CuPbPF (P4/mmm)
functional: WC
cell volume: 73.48 Å³
number of formula units Z: 1

HfMoNbC (P$\bar{6}$m2)
functional: PBE
cell volume: 125.2 Å³
number of atoms in the cell: 8

AlNiCo$_2$ (I4/mmm)
functional: PBEsol
cell volume (Z = 2): 87.56 Å³

RhCo$_2$Hf$_3$ (P4/mmm)
functional: r2SCAN
cell volume (6 atoms): 98.28 Å³

Ge$_9$SnSi$_2$ (Cm)
functional: r2SCAN
cell volume: 556.6 Å³
number of formula units Z: 2

MoPt2-type Pt$_2$V
functional: WC
cell volume (6 atoms): 85.74 Å³
volume per atom: 14.29 Å³

Sn$_5$Pt$_5$Nb$_4$ (I$\bar{4}$)
functional: r2SCAN
cell volume: 603.4 Å³
number of atoms in the cell: 28

InSb-I
functional: PBEsol
cell volume (Z = 4): 277.3 Å³

LiBTeO$_5$ (C2/c)
functional: r2SCAN
cell volume: 310.1 Å³
number of formula units Z: 4

TiVC (R-3m)
functional: SG4
cell volume (hexagonal axes, 18 atoms): 211.5 Å³

Cr$_5$B$_2$Si (I4/mcm)
functional: PBE
cell volume: 323.5 Å³
number of atoms in the cell: 32

MnBa$_2$TeO$_6$ (Fm$\bar{3}$m)
functional: r2SCAN+U
cell volume: 558.0 Å³
number of atoms in the cell: 40

Au$_2$Pd$_3$Ba (P6/mmm)
functional: r2SCAN
cell volume: 124.2 Å³
number of formula units Z: 1
volume per atom: 20.70 Å³

Ga4PAs2Bi (Amm2)
functional: PBEsol
cell volume (Z = 2): 385.6 Å³
volume per atom: 24.10 Å³

Li2HfZrRh2Ge2 (P-4m2)
functional: r2SCAN
cell volume: 119.5 Å³
number of formula units Z: 1
volume per atom: 14.94 Å³

Al$_7$Hf (Fm$\bar{3}$m)
functional: PBEsol
cell volume (Z = 4): 534.4 Å³

Fe$_9$Zr$_2$Th (R$\bar{3}$m)
functional: r2SCAN
cell volume (hexagonal axes): 540.4 Å³
number of atoms in the cell: 36

GaZn$_3$Ba (I4mm)
functional: r2SCAN+D3(BJ)
cell volume: 214.0 Å³
number of formula units Z: 2
volume per atom: 21.40 Å³

BiCuPtS3 (P212121)
functional: r2SCAN
cell volume (Z = 4): 485.3 Å³
volume per atom: 20.22 Å³

Sn$_2$SbTe (R$\bar{3}$m)
functional: r2SCAN+rVV10
cell volume (hexagonal axes): 356.4 Å³
number of atoms in the cell: 12

Ag$_6$As$_4$O$_{13}$F (Cm)
functional: r2SCAN
cell volume: 758.9 Å³
number of atoms in the cell: 48
volume per atom: 15.81 Å³

VCeO$_4$ (C2/m)
functional: HSE06
cell volume: 367.2 Å³
number of formula units Z: 4

K2MgCrF6 (I4/mmm)
functional: r2SCAN+U
cell volume (Z = 2): 272.6 Å³

CuCo$_4$Y (Cmmm)
functional: r2SCAN
cell volume (24 atoms): 331.9 Å³